Calculated properties

MgCu4Bi (F-43m) / DFT (r2SCAN) / distance to the convex hull 102 meV per atom / cohesive energy (E_coh) 3.25 eV/atom / DOS(EF) 0.27 per eV per atom / Sommerfeld parameter γ from the bare DOS at EF 3.78 mJ/(mol K²) / ρ_calc 8.83 g/cm^3 / energy of formation including the spin-orbit interaction 0.041 eV/atom
VNi2Pt5 (Pbam) / DFT (r2SCAN) / distance to the convex hull 41 meV per atom / cohesive energy (E_coh) 5.59 eV/atom / DOS(EF) 0.97 per eV per atom / Sommerfeld parameter γ from the bare DOS at EF 18.40 mJ/(mol K²) / ρ_calc 17.04 g/cm^3 / energy of formation including the spin-orbit interaction -0.281 eV/atom
Cr3Fe (P2/m) / DFT (r2SCAN) / distance to the convex hull 199 meV per atom / cohesive energy (E_coh) 3.58 eV/atom / DOS(EF) 0.11 per eV per atom / Sommerfeld parameter γ from the bare DOS at EF 1.04 mJ/(mol K²) / ρ_calc 7.14 g/cm^3
Nb2PdSe4S2 (C2/m, #12) / r²SCAN+rVV10 / distance to the convex hull 4 meV per atom / cohesive energy (E_coh) 4.75 eV/atom / DOS(EF) 0.16 per eV per atom / Sommerfeld parameter γ from the bare DOS at EF 3.42 mJ/(mol K²) / ρ_calc 5.86 g/cm^3